First-principles data

crystal; space group; case; functional; remark; result
Fr2TlInBr6; Fm-3m, #225; -; HSE06 hybrid DFT; -; calculated E_g 2.29 eV
RbPt2Se3; R-3m, #166; -; r2SCAN + spin-orbit coupling; The undoped crystal's own electrons and holes change the coefficient by 10 μV/K or more up to 10¹⁹ per cm³ at 900 K, and the second set's often at heavier doping and lower temperature too. Those values, of which some even have their sign reversed, hang on the gap, and on giving electrons and holes the same relaxation time. r2SCAN usually makes a gap too narrow. HSE06 gives these bands a gap of 1.53 eV; "intrinsic Seebeck coefficient at 600 K with DOS scattering -826 μV K⁻¹; intrinsic Seebeck coefficient at 900 K with DOS scattering -569 μV K⁻¹"
Y4Ir2Pd; R-3m, #166; (10-11) face, d_slab = 12.3 Å; DFT (PBEsol); -; average DOS within approximately ±0.2 eV of the Fermi level 0.697 states/eV per atom
Al2TeSe4; I4/m; -; G0W0+BSE; doubtful: the k-mesh, or the interpolation on it, may be too coarse; lowest direct exciton binding energy 0.413 eV
EuCrAmSnO6; F-43m, #216; -; HSE06 hybrid DFT; -; calculated E_g 0.00 eV
RaMn(AsO4)2; C2/m, #12; -; r2SCAN+U; -; "average Bader charge of Ra 1.74 e; average Bader charge of Mn 2.11 e; average Bader charge of As 2.83 e; average Bader charge of O -1.19 e"
Ca3IrZn3; C2/m, #12; -; r2SCAN meta-GGA; -; "Drude plasma frequency 2.92 eV; root-mean-square Fermi velocity 3.71 ×10⁵ m/s; ρ_0 × λ 24.5 ×10⁻¹⁶ Ω m²; lowest Drude plasma frequency 2.22 eV; largest principal plasma frequency 3.43 eV; ρλ along the most favorable axis 19.1 ×10⁻¹⁶ Ω m²"
Hf4InGaP2; P-6m2, #187; -; r2SCAN meta-GGA; -; "real part of the dielectric function at 633 nm 4.7; imaginary relative permittivity (2nk) at 633 nm 19"